{"formula": "YCo2Ge2", "sg": "I4/mmm", "xc": "r²SCAN", "unit cell volume [Å³]": 155.2, "number of atoms in the cell": 10}
{"formula": "tetragonal magnesium diboride", "sg": "I4₁/amd, #141", "xc": "r²SCAN+rVV10", "unit cell volume (Z = 4) [Å³]": 111.7}
{"formula": "tetragonal CeCoIn₅", "sg": "P4/mmm, #123", "xc": "r²SCAN+D3", "unit cell volume [Å³]": 157.8, "number of formula units Z": 1, "volume per atom [Å³]": 22.54}
{"formula": "rhombohedral La₄Ga₃", "sg": "R3̄, #148", "xc": "PET-OMAD-S (machine-learned potential)", "unit cell volume (hexagonal axes, Z = 6) [Å³]": 1090}